Simulation summary

P15S2 [P2_1/c]
functional: r²SCAN+rVV10
shear modulus: 14 GPa
Young's modulus: 37 GPa

ScZr2 [Cmcm]
functional: r2SCAN
shear modulus: 45.9 GPa
Young's modulus: 116 GPa
Poisson ratio: 0.26
density: 5.31 g/cm³
hydrostatic bulk modulus: 81.9 GPa
universal anisotropy index: 0.03

Ti2Co6C [Fm-3m]
functional: r2SCAN
shear modulus: 123 GPa
Young's modulus: 316 GPa
Poisson ratio: 0.28
density: 8.07 g/cm³
hydrostatic bulk modulus: 244 GPa
universal anisotropy index: 0.16

K4Cu3O2(BO3) [P2_1/m]
functional: r²SCAN+U
shear modulus: 13 GPa
Young's modulus: 33 GPa

La2C2S [C2/c]
functional: r2SCAN
shear modulus: 41.8 GPa
Young's modulus: 107 GPa
Poisson ratio: 0.28
density: 5.33 g/cm³
hydrostatic bulk modulus: 80.6 GPa
universal anisotropy index: 1.1

La4Ce7O20 [P-1]
functional: r2SCAN
shear modulus: 64 GPa
Young's modulus: 170 GPa

Ba3Zn4Ge2 [C2/m]
functional: r2SCAN
shear modulus: 23.8 GPa
Young's modulus: 59.6 GPa
Poisson ratio: 0.25
density: 5.41 g/cm³
hydrostatic bulk modulus: 39.8 GPa
universal anisotropy index: 0.22

Rb2SrHfO4 [P2/c]
functional: r²SCAN+rVV10
shear modulus: 47 GPa
Young's modulus: 118 GPa

Pb6LaO7Br [Cmcm]
functional: r²SCAN+rVV10
shear modulus: 17.0 GPa
Young's modulus: 43.0 GPa
Poisson ratio: 0.27
density: 8.37 g/cm³
hydrostatic bulk modulus: 27.8 GPa
universal anisotropy index: 1.2

InGe2SbTe6 [R3]
functional: r²SCAN+rVV10
shear modulus: 15 GPa
Young's modulus: 37 GPa

BaSn2Sb2 [Pnma]
functional: r²SCAN+rVV10
shear modulus: 20 GPa
Young's modulus: 51 GPa

Co2Ni7 [P-31m]
functional: r2SCAN
shear modulus: 108 GPa
Young's modulus: 279 GPa
Poisson ratio: 0.29
density: 9.25 g/cm³
hydrostatic bulk modulus: 223 GPa
universal anisotropy index: 1.1